{"compound": "CdAlBiTe", "space_group": "R3m", "method": "the study of doping limits (r²SCAN+rVV10, against HSE06's band edges)", "n-type doping limit below the conduction-band bottom [eV]": -0.40}